Within r2SCAN meta-GGA, HfFe4P12 in Im-3 is found to have a total spin moment of 0.00 μB/formula unit. tetragonal CsRbHg₂F₈ in I4̄ was studied in r2SCAN meta-GGA, where its magnetic moment equals 0.00 μB/formula unit. Within DFT-LDA, rock-salt MnO in Fm-3m (remark: in its own antiferromagnetic order) is found to have a magnetic moment of 0.00 μB/formula unit. Within r²SCAN+rVV10, rhombohedral Bi₂Hf₅S₁₃ in R3̄m is found to have a total magnetic moment of 0.00 μB per formula unit. tetragonal LaMnTl in P4/nmm was studied in r2SCAN meta-GGA, where its net moment equals 0.00 μB/formula unit. Within r²SCAN+D4, AlNbBr8 in Cmcm is found to have a total magnetic moment of 0.00 μB per formula unit. Within r²SCAN+U, CoTi2O2(PO4)2 in P21/c (remark: the magnetic order is undecided) is found to have a net moment per formula unit of 3.0 μB. Within r²SCAN+U+rVV10, K2CoO3 in Cmcm is found to have a net magnetic moment of 0.00 μB/formula unit. monoclinic CsAlO₂ in P2/m was studied in r2SCAN meta-GGA, where its total spin moment equals 0.00 μB/formula unit. Within GGA-PBEsol, tetragonal ScVSi in P4/nmm is found to have a magnetic moment per formula unit of 0.35 μB. tetragonal CeTeCl in P4/nmm was studied in r²SCAN+rVV10, where its net magnetic moment equals 0.00 μB per formula unit. rock-salt ScS in Fm-3m was studied in r²SCAN+D4, where its net moment per formula unit equals 0.00 μB. Within r²SCAN+rVV10, Cs6Ni2O7 in P-1 is found to have a total spin moment of 0.00 μB per formula unit. Within r2SCAN meta-GGA, Zr2IrAl3 in P63/mmc is found to have a net magnetic moment of 1.42 μB per formula unit. cubic LaVO₃ in Pm3̄m was studied in HSE06 hybrid DFT (remark: doubtful; another spin order may be lower), where its net moment equals 2.0 μB per formula unit. Within PBEsol+SOC, Fe4CuPd2Ni in P4/mmm (remark: another spin order may be lower) is found to have a magnetic moment per formula unit of 12.21 μB. orthorhombic Mg₃Pd₂AuH₃ in Pmmm was studied in r2SCAN meta-GGA, where its total magnetic moment equals 0.00 μB/formula unit. Within r2SCAN meta-GGA, cubic K₂AgCoF₆ in Fm3̄m is found to have a net magnetic moment of 0.00 μB/formula unit. Within r2SCAN meta-GGA, trigonal CsTh₂As₂P in P3̄m1 is found to have a magnetic moment of 0.00 μB/formula unit. CrTa4NbC6 in P2/m was studied in HSE06 hybrid DFT (remark: another spin order may be lower), where its total magnetic moment equals 2.49 μB/formula unit. Within r2SCAN meta-GGA, orthorhombic CaYZn₄ in Immm is found to have a magnetic moment of 0.00 μB/formula unit. rhombohedral Ta₂N₃ in R3̄c was studied in r2SCAN meta-GGA, where its total magnetic moment equals 0.00 μB per formula unit. Within r2SCAN meta-GGA, cubic MgMnH₃ in Pm3̄m is found to have a magnetic moment per formula unit of 0.00 μB. Within HSEsol, sulvanite-type Cu₃TaS₄ is found to have a magnetic moment of 0.00 μB/formula unit. Mn2Hg15S3 in P-6m2 was studied in GGA-PBEsol (remark: the magnetic order is undecided), where its magnetic moment equals 3.82 μB per formula unit. Within WC, GdRu2 in Fd-3m is found to have a magnetic moment of 6.72 μB/formula unit. Within r²SCAN+rVV10, monoclinic La₁₀C₂O₃N₅ in C2/m is found to have a total magnetic moment per formula unit of 0.00 μB. UFeAl2 in Cmcm was studied in r2SCAN meta-GGA, where its total spin moment equals 1.89 μB per formula unit. Within optB86b-vdW, trigonal Ge₂As₂Se₅ in P3̄m1 is found to have a total spin moment of 0.00 μB per formula unit. Within r²SCAN+rVV10, orthorhombic Rb₂MgH₄ in Pnma is found to have a magnetic moment of 0.00 μB/formula unit. monoclinic GaAl₅Se₆ in C2/m was studied in r²SCAN+rVV10, where its magnetic moment equals 0.00 μB/formula unit. Within r2SCAN meta-GGA, orthorhombic NaEuVO₄ in Cmcm is found to have a total spin moment of 7.0 μB/formula unit.